Simulation summary

Within hybrid DFT (HSE06), the ordered Hf0.5Ti0.5Pd2Al(11-20) surface in P-6m2, #187 (d_slab = 4.2 Å) is found to have a density of states within about 0.2 eV of the Fermi level of 0.627 states/eV per atom.
MgPd5Cd2 in I4/mmm, #139 was studied in GAM (remark: doubtful: it relaxed to a cell whose proportions differ from the given one's by over 8%), where its density of states within about 0.2 eV of the Fermi level equals 0.323 states/eV per atom.
titanium(III) fluoride in Pm-3m, #221 was studied in DFT (PBEsol), where its density of states within about 0.2 eV of the Fermi level equals 0.541 states/eV per atom, its mean Fermi velocity equals 2.647 10⁵ m/s, its spin polarisation near the Fermi level equals 99.04 %, its shear modulus (Hill average) equals 47.19 GPa, its Young's modulus (Hill average) equals 124.2 GPa and its elastic constant C11 equals 284.2 GPa.
Within DFT (r2SCAN), Sn2Ge5C in Cmm2, #35 ((100) in-plane biaxial strain of -0.8%) is found to have a density of states within about 0.2 eV of the Fermi level of 0.094 states/eV per atom, an energy relative to the unstrained cell of 1.397 meV/atom and a mean in-plane stress, positive in tension of -1.275 GPa.
NbWS4 in Cm, #8 was studied in LAK, where its density of states within about 0.2 eV of the Fermi level equals 0.386 states/eV per atom.
Within DFT-LDA, Nb3Se2Te4 in P3m1 is found to have a density of states within about 0.2 eV of the Fermi level of 1.005 states/eV per atom.
the Ti6GeSi2(10-10) surface in P-62m, #189 (d_slab = 5.9 Å) was studied in DFT (r2SCAN), where its density of states within about 0.2 eV of the Fermi level equals 1.452 states/eV per atom.
Within r2SCAN+rVV10, the NiGeP3(0 1 0) surface in Cc, #9 (d_slab = 5.3 Å) is found to have a density of states within about 0.2 eV of the Fermi level of 0.533 states/eV per atom.
Within BLYP, the ordered PtGe0.5Sn0.5(1 0 0) surface in Pmmn, #59 (d_slab = 11.9 Å) (remark: doubtful) is found to have a density of states within about 0.2 eV of the Fermi level of 0.378 states/eV per atom.
RuPt2Ni2Ga5 in P4mm, #99 (under an applied pressure of 6 GPa) was studied in hybrid DFT (HSE06), where its density of states within about 0.2 eV of the Fermi level equals 0.241 states/eV per atom.
Within DFT (r2SCAN), AgNi5 in Pmmm, #47 is found to have a density of states within about 0.2 eV of the Fermi level of 1.139 states/eV per atom, a spin polarisation near the Fermi level of -74.65 % and a largest spin moment on one atom of 0.779 μB.
Within hybrid DFT (HSE06), Ni2CuAl3 in P-3m1, #164 is found to have a density of states within about 0.2 eV of the Fermi level of 0.198 states/eV per atom.
Within DFT (r2SCAN), the RhSn4(0 1 0) surface in Ccce, #68 (d_slab = 11.5 Å) is found to have a density of states within about 0.2 eV of the Fermi level of 0.430 states/eV per atom.
V3Re in P4/mmm, #123 was studied in DFT (PBEsol), where its density of states within about 0.2 eV of the Fermi level equals 0.803 states/eV per atom and its mean Fermi velocity equals 4.985 10⁵ m/s.
the Sc3AuAl2(1 1 0) surface in P4/mmm, #123 (d_slab = 12.0 Å) was studied in DFT (r2SCAN), where its density of states within about 0.2 eV of the Fermi level equals 0.730 states/eV per atom.
Within DFT-LDA, TaGe in Fm-3m, #225 is found to have a density of states within about 0.2 eV of the Fermi level of 0.604 states/eV per atom and a mean Fermi velocity of 6.036 10⁵ m/s.
Sr2HfAlO6 in Fm-3m, #225 was studied in DFT (PBEsol), where its density of states within about 0.2 eV of the Fermi level equals 0.491 states/eV per atom, its shear modulus (Hill average) equals 90.58 GPa, its Young's modulus (Hill average) equals 229.6 GPa, its elastic constant C11 equals 303.2 GPa, its elastic constant C12 equals 95.24 GPa and its elastic constant C44 equals 82.61 GPa.
FeSi2 in P4/mmm (-2% uniaxial strain along [001]) was studied in DFT (PBEsol), where its density of states within about 0.2 eV of the Fermi level equals 0.392 states/eV per atom, its mean Fermi velocity equals 2.262 10⁵ m/s, its energy relative to the unstrained cell equals 6.764 meV/atom and its uniaxial stress, positive in tension equals -8.917 GPa.
Within DFT (PBEsol), ordered Nb0.25Ta0.75 in P4/mmm, #123 is found to have a density of states within about 0.2 eV of the Fermi level of 1.394 states/eV per atom, a mean Fermi velocity of 5.127 10⁵ m/s, a shear modulus (Hill average) of 60.22 GPa, a Young's modulus (Hill average) of 164.3 GPa, an elastic constant C11 of 285.1 GPa and an elastic constant C12 of 161.5 GPa.
Within DFT (r2SCAN), Pd4Ag2ZnHg in P4/mmm is found to have a density of states within about 0.2 eV of the Fermi level of 0.235 states/eV per atom.
Within MS1, Sc4MoIr3 in I4/mmm, #139 is found to have a density of states within about 0.2 eV of the Fermi level of 0.701 states/eV per atom.
Ga4AlN3Sb2 in R3m, #160 was studied in r2SCAN+SOC (remark: doubtful), where its density of states within about 0.2 eV of the Fermi level equals 0.147 states/eV per atom.
ordered Ga0.4Al0.6P0.6Sb0.4 in R3m, #160 (at the lattice parameters of Ga2Al3P3As2) was studied in DFT (PBEsol), where its density of states within about 0.2 eV of the Fermi level equals 0.075 states/eV per atom.
PtAgCu6 in P4/mmm was studied in hybrid DFT (HSE06) (remark: doubtful), where its density of states within about 0.2 eV of the Fermi level equals 0.189 states/eV per atom.